Calculated properties

formula, symmetry, case, method, remark, result
amorphous zirconium-oxygen (33.3 at.% Zr and 66.7 at.% O), -, "carbon incorporated on the oxygen site, site-to-site average", HSE, this method missed its lab check; a learned potential made the glass, vertical level above valence band (charge -2 to -1) 1.92 eV; vertical level below conduction band (charge -2 to -1) 3.29 eV
BaCaZr8(PO4)12, P-1, -, r²SCAN, -, energy above hull 2 meV/atom; cohesive energy 6.26 eV/atom; density 3.29 g/cm³
monoclinic VMgKBr6, "C2/c, no. 15", -, r²SCAN+U+rVV10, -, electron effective mass 8.50 electron masses
monoclinic NbUCsO6, "P2_1/c, no. 14", -, HSE, -, theoretical least direct gap 4.27 eV; theoretical band gap with spin-orbit coupling 3.91 eV; theoretical least direct gap with spin-orbit coupling 3.91 eV